Calculated properties

According to r2SCAN meta-GGA, Ba2Ga2SiO7 (P21) has an energy above the ground-state hull of 0.0 meV/atom, an E_coh of 5.65 eV atom⁻¹ and a volumetric mass density of 4.95 g/cm3.

At the r2SCAN+U level, MgMnSnO4 (Imma) shows an energy above the ground-state hull of 56 meV/atom, a volumetric mass density of 5.11 g/cm3 and a formation energy per atom including spin-orbit coupling of -2.250 eV atom⁻¹.

At the r2SCAN+U level, Ba8CoTi3Si8O32 (P4) shows an energy above the ground-state hull of 20 meV/atom and a volumetric mass density of 4.44 g/cm3.

According to r2SCAN+U, Sr4ScV3O12 (I4/mmm) has an energy above the ground-state hull of 35 meV/atom and a volumetric mass density of 5.19 g/cm3.